DFT results

| crystal | space group | system | theory | remark | result |
|---|---|---|---|---|---|
| wurtzite beryllia | - | vacancy–boron defect pair (V_O–B_Be) | HSE | B_Be–v_O(-5) can rearrange into a lower defect; B_Be–v_O(-5) is lower with its parts further apart; some electrons of B_Be–v_O(-5) may be the host's own; B_Be–v_O(-5) may not be converged; B_Be–v_O can rearrange into a lower defect | metastable (4−/5−) charge transition level above the VBM 8.86 eV; metastable (4−/5−) charge transition level below the CBM 0.71 eV |
| ordered MgGeP1.5Sb0.5 | C2, No. 5 | - | PET-OMat-S+D3(BJ) (machine-learned potential) | - | volume per atom 24 Å³ per atom |
| Sc4Sb2AsSe | P2/m, No. 10 | - | r²SCAN | - | closest Sc–As contact distance 2.75 Å; closest Sc–Se contact distance 2.80 Å; closest Sc–Sb contact distance 2.88 Å |
| Zr2FeAu | P4/mmm, No. 123 | - | r²SCAN | - | unscreened Drude plasma energy 4.29 eV; lowest unscreened intraband plasma energy over electric-field directions 2.91 eV; lowest plasmon energy 13.29 eV; solar absorptance at zero transmittance 42 %; visible transmittance T_vis at a film thickness of 10 nm 28 %; hyperbolic bandwidth 0.00 eV |
| YAM (yttrium aluminum monoclinic) | - | cobalt substitutional on yttrium, site 4e at 0.28 0.09 0.81 | r²SCAN with HSE06 band edges | - | zero-phonon line energy E_ZPL for capture of an electron by the defect with charge 0 3.32 eV; Franck–Condon shift for electron capture at charge 0 1.23 eV; mean phonon energy E_ph for capture of an electron by the 0 charge state 66 meV; lower limit on the Huang–Rhys factor for electron capture by a center of charge 0 18.5; classical barrier for nonradiative electron capture in the 0 charge state 0.89 eV; free-to-bound emission peak (radiative electron capture, initial q = 0) 2.09 eV |
| TaNbCTe2 | P3m1, No. 156 | - | r²SCAN+rVV10 | - | interband contribution to ε_2 at 0.5 eV 40; interband contribution to ε_2 at 0.75 eV 30; interband contribution to ε_2 at 1 eV 22; interband contribution to ε_2 at 1.25 eV 17; interband contribution to ε_2 at 1.5 eV 22; interband contribution to ε_2 at 2 eV 9.6 |
| montroydite (mercury oxide) | - | - | r²SCAN+rVV10 shifted to the HSE06 gap | - | calculated absorption onset relative to the band gap 0.54 eV; direct-transition absorption onset at α = 10 × 10⁴ cm⁻¹ 3.72 eV; α_dir(589 nm) 0.00 per μm; maximum theoretical PV efficiency for a 0.5-micrometer-thick absorber (direct absorption only) 4.3 % |
| RhIr3Ge4 | Pm, No. 6 | - | r²SCAN | - | intraband plasma frequency 4.76 eV; rms band velocity at the Fermi level 5.23 ×10⁵ m/s; λ × ρ_0 12.1 ×10⁻¹⁶ Ω m²; ω_p,min 3.17 eV; ω_p,max 6.26 eV; figure of merit ρλ along the optimal transport axis 7.68 ×10⁻¹⁶ Ω m² |
| CaAu2F8 | I422 | - | r²SCAN | - | Raman shift of the strongest line 578 1/cm; percent area of the most intense Raman band 46; differential Raman cross section per unit volume of the strongest line 230 ×10⁻⁹ per cm per sr; total Raman scattering efficiency 500 ×10⁻⁹ per cm per sr; average electronic dielectric constant 2.55 |
| orthorhombic potassium cadmium fluoride | - | - | r²SCAN | - | formation energy -2.7 eV atom⁻¹ |
| C2H8Li2N8O8 | C2/c, No. 15 | - | r²SCAN+rVV10 | - | effective electron mass at 5° to the ab-plane normal 10 m₀; m_e* at 5° from a 22 m₀ |
| HfZr6In | P4/mmm | neutral In interstitial, 32-atom cell, from the pure elements | SevenNet-l3i5 (machine-learned potential) | - | E_f 2.1 eV |
| ordered ScAs0.5P0.5 | P4/mmm, No. 123 | - | r²SCAN | - | interband contribution to ε_2 at 0.5 eV 3.5; interband contribution to ε_2 at 0.75 eV 0.71; interband contribution to ε_2 at 1 eV 3.5; interband contribution to ε_2 at 1.25 eV 16; interband contribution to ε_2 at 1.5 eV 16; interband contribution to ε_2 at 2 eV 14 |
| ordered K0.4Na0.6At | C2/m, No. 12 | - | r²SCAN+rVV10 | - | average QTAIM atomic volume of K 23.9 Å³; average QTAIM atomic volume of Na 10.9 Å³; average QTAIM atomic volume of At 64.9 Å³ |
| TaV5C4 | C2/m, No. 12 | - | r²SCAN | - | closest V–C contact distance 2.00 Å; closest Ta–C contact distance 2.15 Å |
| Gd3Si5 on Si(111), with segregated Sc | - | - | r²SCAN | - | specific interfacial energy -0.32 J/m^2 |